Computed values

Calculations on Sc2SbTe5 in I4/mmm with r²SCAN+rVV10 yield a volume of the unit cell (16 atoms) of 466.6 Å³. Calculations on La4Sn2O in I4/mmm with MACE-MPA-0 (machine-learned potential) yield a unit-cell volume of 416.1 Å³ and a number of formula units Z of 2. Calculations on LiIr2Si in Fm-3m with DFT (r2SCAN) yield a cell volume V of 192.0 Å³ and a number of atoms in the cell of 16. With r²SCAN+rVV10, we obtain for CsGa(CN2)2 in I4/mcm a unit cell volume (32 atoms) of 578.6 Å³ and a volume per atom of 18.08 Å³.